First-principles data

When monoclinic Pt8B2P [C2/m] is calculated with r²SCAN, the plasma frequency is 3.88 eV, the rms Fermi velocity is 4.44 ×10⁵ m/s, the resistivity times mean free path is 16.3 ×10⁻¹⁶ Ω m², the lowest plasma frequency is 3.42 eV, the highest plasma frequency is 4.25 eV and the resistivity times mean free path along best axis is 13.8 ×10⁻¹⁶ Ω m².
We ran r²SCAN+rVV10 on orthorhombic SnY4Se2S [Imma] and found that its plasma frequency is 3.39 eV, its rms Fermi velocity is 5.83 ×10⁵ m/s, its resistivity times mean free path is 26.5 ×10⁻¹⁶ Ω m², its lowest plasma frequency is 3.18 eV, its highest plasma frequency is 3.57 eV and its resistivity times mean free path along best axis is 23.3 ×10⁻¹⁶ Ω m².
We ran r²SCAN+rVV10 on La3Sb2Se [P-3m1] and found that its plasma frequency is 3.15 eV, its rms Fermi velocity is 6.05 ×10⁵ m/s, its resistivity times mean free path is 30.7 ×10⁻¹⁶ Ω m², its lowest plasma frequency is 2.60 eV, its highest plasma frequency is 3.40 eV and its resistivity times mean free path along best axis is 26.7 ×10⁻¹⁶ Ω m².
We ran r²SCAN on orthorhombic ordered Ba0.5Sr0.5Ag5 [Pmmm] and found that its plasma frequency is 5.24 eV, its rms Fermi velocity is 7.57 ×10⁵ m/s, its resistivity times mean free path is 14.7 ×10⁻¹⁶ Ω m², its lowest plasma frequency is 4.15 eV, its highest plasma frequency is 6.86 eV and its resistivity times mean free path along best axis is 9.63 ×10⁻¹⁶ Ω m².
We ran r²SCAN on monoclinic Ag4Ca2Ba3 [C2/m] and found that its plasma frequency is 2.61 eV, its rms Fermi velocity is 3.62 ×10⁵ m/s, its resistivity times mean free path is 29.3 ×10⁻¹⁶ Ω m², its lowest plasma frequency is 1.82 eV, its highest plasma frequency is 3.06 eV and its resistivity times mean free path along best axis is 22.3 ×10⁻¹⁶ Ω m².
When orthorhombic CuSbSe [Pnma] is calculated with r²SCAN, the plasma frequency is 0.33 eV, the rms Fermi velocity is 2.42 ×10⁵ m/s, the lowest plasma frequency is 0.24 eV, the highest plasma frequency is 0.41 eV and the resistivity times mean free path along best axis is 811 ×10⁻¹⁶ Ω m².
We ran r²SCAN on tetragonal AlZn4Cu3Y2 [P-4m2] and found that its plasma frequency is 5.94 eV, its rms Fermi velocity is 6.86 ×10⁵ m/s, its resistivity times mean free path is 9.88 ×10⁻¹⁶ Ω m², its lowest plasma frequency is 4.36 eV, its highest plasma frequency is 6.59 eV and its resistivity times mean free path along best axis is 8.00 ×10⁻¹⁶ Ω m².
We ran r²SCAN on tetragonal AlGa2Hf [I4/mmm] and found that its plasma frequency is 5.30 eV, its rms Fermi velocity is 8.31 ×10⁵ m/s, its resistivity times mean free path is 15.2 ×10⁻¹⁶ Ω m², its lowest plasma frequency is 5.13 eV, its highest plasma frequency is 5.38 eV and its resistivity times mean free path along best axis is 14.9 ×10⁻¹⁶ Ω m².